Computed values

Within r2SCAN meta-GGA, the (100) surface of Pd₅AlSi [P4/mmm] (terminated by a half layer of Pd₂Al, with Pd₃Si beneath) is found to have a work function of 4.5 eV.
The (310) surface of CaFe₂Ge₂ [C2/m] was studied in r2SCAN meta-GGA, where its work function equals 4.0 eV.
Within r2SCAN meta-GGA, the (101̄2) surface of Ta₄MnC₃ [P6₃/mmc] is found to have a work function of 3.8 eV.
The (210) surface of AuSn [Pnma] (AuSn-terminated, with AuSn beneath) was studied in r2SCAN meta-GGA, where its work function equals 4.3 eV.
Within DFT-LDA, the (100) surface of Hf4N5 [I4/m] is found to have a work function of 2.8 eV.
Within r2SCAN meta-GGA, the (100) surface of SrMg₂PtGe [I4mm] (8.8 Å thick) is found to have a work function of 3.4 eV.
Measurements on FeO (NaCl type, Fm-3m) find a work function of 3.85 eV. The (201) surface of FeO [P4₂/mmc] was studied in r2SCAN meta-GGA, where its work function equals 3.9 eV.
The (201) surface of L10 CuAu [P4/mmm] was studied in r2SCAN meta-GGA, where its work function equals 4.8 eV.
Within r2SCAN meta-GGA, the (010) surface of Mn₃Fe [Immm] is found to have a work function of 4.5 eV.
Within r2SCAN meta-GGA, the (101̄2) surface of Cu₂NiSi [P3̄m1] (without spin polarization) is found to have a work function of 4.5 eV.
The (111) surface of La2NiGa6 [Fm-3m] (5.1 Å film) was studied in r2SCAN+rVV10, where its work function equals 3.0 eV.
Within r2SCAN meta-GGA, the (01-12) surface of Ba3Rh2RuO9 [R3m] (ending in BaO over Rh) is found to have a work function of 3.1 eV.
The (101) surface of RhSbO₄ [I4₁md] (O-terminated, with RhO₂ beneath) was studied in r2SCAN meta-GGA, where its work function equals 6.8 eV.
Within HSE06 hybrid DFT, the (001) surface of Au₂CuSn₄ [C2/m] (5.9 Å thick) (remark: doubtful) is found to have a work function of 4.2 eV.
The (001) surface of ThGe₂ [Cmcm] was studied in r2SCAN meta-GGA, where its work function equals 3.7 eV.
Within r2SCAN meta-GGA, the (112̄1) surface of Fe2P-type Mn₂P (MnP-terminated, with Mn beneath) is found to have a work function of 4.2 eV.